First-principles data

Crystal & Symmetry & Method & Result \\
\hline
ScPdGe & P-62m, #189 & r²SCAN & ω_p (E ∥ a) 3.2 eV; c-axis plasma frequency 4.7 eV \\
La2Pd6Zn & P-3m1, #164 & r²SCAN & intraband plasma frequency Ω_p 3.8 eV; root-mean-square Fermi velocity 0.64 ×10⁶ m/s; Allen–Dynes logarithmically averaged phonon energy 11 meV; λ-weighted rms phonon frequency √⟨ω²⟩ 13 meV; λ⟨ω²⟩ 28 meV²; phonon energy at 50% of the integrated e-ph coupling strength λ 11 meV \\
Rh2Zn11 & I-43m & r²SCAN & intraband plasma frequency Ω_p 4.6 eV; root-mean-square Fermi velocity 0.65 ×10⁶ m/s; sum of the spin-up and spin-down DOS at the Fermi energy 0.27 per eV per atom; λ 0.41; transport electron-phonon coupling constant 0.42; energy below which phonons contribute 50% of the transport coupling constant λ_tr 13 meV \\
NbRu6Al5 & Immm & r²SCAN & intraband plasma frequency Ω_p 4.2 eV; root-mean-square Fermi velocity 0.38 ×10⁶ m/s; sum of the spin-up and spin-down DOS at the Fermi energy 0.65 per eV per atom; λ 0.29; transport electron-phonon coupling constant 0.30; energy below which phonons contribute 50% of the transport coupling constant λ_tr 21 meV \\
hexagonal hafnium diboride & - & r²SCAN & ω_p (E ∥ a) 4.9 eV; c-axis plasma frequency 4.7 eV \\
CaPd2Si2 & I4/mmm, #139 & r²SCAN & ω_p (E ∥ a) 5.2 eV; c-axis plasma frequency 5.6 eV \\
Ca2Au6Ge3 & P-62m, #189 & PBEsol with spin–orbit coupling & intraband plasma frequency Ω_p 3.4 eV; root-mean-square Fermi velocity 0.51 ×10⁶ m/s; Allen–Dynes logarithmically averaged phonon energy 6.7 meV; λ-weighted rms phonon frequency √⟨ω²⟩ 11 meV; λ⟨ω²⟩ 76 meV²; phonon energy at 50% of the integrated e-ph coupling strength λ 6.0 meV \\
Sc3CuO & Cmcm & r²SCAN & ω_p (E ∥ a) 2.8 eV; Drude plasma frequency along b 1.5 eV; c-axis plasma frequency 2.5 eV \\